{"compound": "hexagonal ZrO", "system": "holes in the valence band", "method": "HSE06 + SOC", "Seebeck coefficient at 300 K and a carrier concentration of 1e+18 cm⁻³ [μV/K]": -9, "Seebeck coefficient at 300 K and a carrier concentration of 1e+19 cm⁻³ [μV/K]": 4, "Seebeck coefficient at 300 K and a carrier concentration of 1e+20 cm⁻³ [μV/K]": 63, "Seebeck coefficient at 300 K and a carrier concentration of 1e+21 cm⁻³ [μV/K]": 28}
{"compound": "Dion–Jacobson Ta3Ca2RbO10", "system": "mobile electrons", "method": "HSE06 + SOC", "Seebeck coefficient at 300 K and a carrier concentration of 1e+18 cm⁻³ [μV/K]": -431, "Seebeck coefficient at 300 K and a carrier concentration of 1e+19 cm⁻³ [μV/K]": -232, "Seebeck coefficient at 300 K and a carrier concentration of 1e+20 cm⁻³ [μV/K]": -57}
{"compound": "Ag2IF·H2O", "space_group": "P21", "system": "electrons", "method": "r2SCAN + SOC", "Seebeck coefficient at 300 K and a carrier concentration of 1e+18 cm⁻³ [μV/K]": -332, "Seebeck coefficient at 300 K and a carrier concentration of 1e+19 cm⁻³ [μV/K]": -150, "Seebeck coefficient at 300 K and a carrier concentration of 1e+20 cm⁻³ [μV/K]": -42}
{"compound": "Zn2SrBaO2Te2", "space_group": "P3m1, trigonal", "system": "mobile electrons", "method": "r2SCAN + SOC", "Seebeck coefficient at 300 K and a carrier concentration of 1e+18 cm⁻³ [μV/K]": -304, "Seebeck coefficient at 300 K and a carrier concentration of 1e+19 cm⁻³ [μV/K]": -129, "Seebeck coefficient at 300 K and a carrier concentration of 1e+20 cm⁻³ [μV/K]": -66, "Seebeck coefficient at 300 K and a carrier concentration of 1e+21 cm⁻³ [μV/K]": -44}
{"compound": "AlBiO3", "space_group": "Pcca, orthorhombic", "system": "holes in the valence band", "method": "HSE06 + SOC", "Seebeck coefficient at 300 K and a carrier concentration of 1e+18 cm⁻³ [μV/K]": 596, "Seebeck coefficient at 300 K and a carrier concentration of 1e+19 cm⁻³ [μV/K]": 399, "Seebeck coefficient at 300 K and a carrier concentration of 1e+20 cm⁻³ [μV/K]": 214, "Seebeck coefficient at 300 K and a carrier concentration of 1e+21 cm⁻³ [μV/K]": 78}
{"compound": "AlLa2N3", "space_group": "C2/c, monoclinic", "system": "holes in the valence band", "method": "HSE06 + SOC", "Seebeck coefficient at 300 K and a carrier concentration of 1e+18 cm⁻³ [μV/K]": 615, "Seebeck coefficient at 300 K and a carrier concentration of 1e+19 cm⁻³ [μV/K]": 417, "Seebeck coefficient at 300 K and a carrier concentration of 1e+20 cm⁻³ [μV/K]": 224, "Seebeck coefficient at 300 K and a carrier concentration of 1e+21 cm⁻³ [μV/K]": 74}
{"compound": "AlNaK2F6", "space_group": "Fm-3m, cubic", "system": "holes in the valence band", "method": "r2SCAN + SOC", "remark": "The holes are so heavy that they may hop rather than move in bands, which the calculation assumes", "Seebeck coefficient at 300 K and a carrier concentration of 1e+18 cm⁻³ [μV/K]": 829, "Seebeck coefficient at 300 K and a carrier concentration of 1e+19 cm⁻³ [μV/K]": 631, "Seebeck coefficient at 300 K and a carrier concentration of 1e+20 cm⁻³ [μV/K]": 432, "Seebeck coefficient at 300 K and a carrier concentration of 1e+21 cm⁻³ [μV/K]": 235}
{"compound": "Ga7InAs8", "space_group": "F-43m, cubic", "system": "mobile electrons", "method": "r2SCAN + SOC", "remark": "The undoped crystal's own electrons and holes change the coefficient by 10 μV/K or more up to 10¹⁸ per cm³ at 900 K, and the second set's often at heavier doping and lower temperature too. Those values hang on the gap, and on giving electrons and holes the same relaxation time. r2SCAN usually makes a gap too narrow. HSE06 gives these bands a gap of 1.00 eV", "Seebeck coefficient at 300 K and a carrier concentration of 1e+18 cm⁻³ [μV/K]": -126, "Seebeck coefficient at 300 K and a carrier concentration of 1e+19 cm⁻³ [μV/K]": -40}
{"compound": "CaSrO2", "space_group": "I41/amd, tetragonal", "system": "holes in the valence band", "method": "r2SCAN + SOC", "Seebeck coefficient at 300 K and a carrier concentration of 1e+18 cm⁻³ [μV/K]": 721, "Seebeck coefficient at 300 K and a carrier concentration of 1e+19 cm⁻³ [μV/K]": 523, "Seebeck coefficient at 300 K and a carrier concentration of 1e+20 cm⁻³ [μV/K]": 330, "Seebeck coefficient at 300 K and a carrier concentration of 1e+21 cm⁻³ [μV/K]": 168}